Simulation summary

When BaTi4O9 in Pmmn is calculated with r2SCAN, the total magnetic moment is 0.00 μB/formula unit.